Calculated properties

With BLYP, we obtain for MgRb$_{2}$I$_{4}$ (space group I4/mmm, #139) a conduction-band effective mass of 0.43 m_e.
Calculations on H migration by the interstitial mechanism in HfZrO4 (space group Pc) (ordered ferroelectric, charge +1) with r2SCAN yield a migration barrier in the (0 1 0) plane of 0.83 eV and an upper bound to the energy barrier for migration in three dimensions of 1.36 eV.
With r2SCAN, we obtain for FeZrP (space group Pnma, #62) a directionally averaged linear thermal expansion coefficient α$_{L}$ at 1000 K of 9.3 ppm/K.
Calculations on Ga$_{4}$Nb$_{3}$Ti (space group Pmm2, #25) (+1% biaxial strain in the (001) plane) with PET-MAD-S 1.6 (machine-learned potential) yield an atomic volume of 16.7 Å³ per atom.
Calculations on VCa$_{2}$O$_{3}$ (space group P-3m1, #164) with r2SCAN+U yield a hole effective mass m$_{h}$* in the (001) plane of 8.9 m_e.
Calculations on Co$_{2}$TiHfB$_{6}$ (space group Amm2, #38) (1 + 1 superlattice) with PET-OMat-S (machine-learned potential) yield a heat of formation of -0.69 eV/atom.
With r2SCAN + spin-orbit coupling, we obtain for holes in SnHgCu$_{2}$TeS$_{3}$ (space group Cm, #8) (remark: The undoped crystal's own electrons and holes change the coefficient by 10 μV/K or more up to 10¹⁹ per cm³ at 300 K, up to 10²⁰ at 600 K and up to 10²⁰ at 900 K, and the second set's often at heavier doping and lower temperature too. Those values, of which some even have their sign reversed, hang on the gap, and on giving electrons and holes the same relaxation time. r2SCAN usually makes a gap too narrow. HSE06 gives these bands a gap of 0.51 eV) a S at carrier concentration 1e+18 cm⁻³ and T = 300 K of -37 μV/K, a S at carrier concentration 1e+19 cm⁻³ and T = 300 K of 132 μV/K, a S at carrier concentration 1e+20 cm⁻³ and T = 300 K of 153 μV/K and a S at carrier concentration 1e+21 cm⁻³ and T = 300 K of 71 μV/K.
Calculations on Nb2V2CrMoAl2 (space group No. 6) (superlattice period 1 + 1) with SevenNet-0 (machine-learned potential) yield a heat of formation of -0.18 eV/atom.
With r2SCAN + spin-orbit coupling, we obtain for n-type conduction in Mg$_{2}$AgF$_{5}$ (space group Cmcm, #63) a S at carrier concentration 1e+18 cm⁻³ and T = 300 K of -423 μV/K, a S at carrier concentration 1e+19 cm⁻³ and T = 300 K of -231 μV/K and a S at carrier concentration 1e+20 cm⁻³ and T = 300 K of -78 μV/K.
Calculations on CdNa$_{2}$Br$_{4}$ (space group Cmmm, #65) with PBEsol (remark: without LO-TO splitting) yield a highest-frequency Γ mode without LO–TO splitting of 185 cm⁻¹.
With PET-MAD-S 1.6 (machine-learned potential), we obtain for ZnAg$_{4}$ (space group Immm, #71) an atomic volume of 16.7 Å³ per atom.
With r2SCAN, we obtain for Ga$_{12}$HfY$_{3}$ (space group P4/mmm, #123) an Y 4d contribution to N(E$_{F}$) in states per eV per Y atom of 0.40, a Hf 5d contribution to N(E$_{F}$) in states per eV per Hf atom of 0.54, a Ga 4s contribution to N(E$_{F}$) in states per eV per Ga atom of 0.094 and a Ga 4p contribution to N(E$_{F}$) in states per eV per Ga atom of 0.23.
With r2SCAN, we obtain for CuGaO2 (space group Pna21) a mean Cu Bader volume of 13.3 Å3, a mean Ga Bader volume of 8.6 Å3 and a mean O Bader volume of 12.9 Å3.
With r2SCAN with HSE06 band edges, we obtain for substitutional Hf on the Nd site in Nd(IO$_{3}$)$_{3}$ (neodymium(III) iodate) (space group P2$_{1}$/c, #14) (remark: 4f levels left out) a (+/-) transition level above the valence band of 3.12 eV and a (+/-) transition level below the conduction band of 1.79 eV.
With r2SCAN, we obtain for Bi on top of Ge(001) an energy per unit interface area of 0.487 J m-2.
Calculations on n-type conduction in FeTi (space group Pm-3m, #221) with HSE06 + spin-orbit coupling yield a S at carrier concentration 1e+18 cm⁻³ and T = 900 K of 10 μV/K, a S at carrier concentration 1e+19 cm⁻³ and T = 900 K of 10 μV/K, a S at carrier concentration 1e+20 cm⁻³ and T = 900 K of 9 μV/K and a S at carrier concentration 1e+21 cm⁻³ and T = 900 K of 6 μV/K.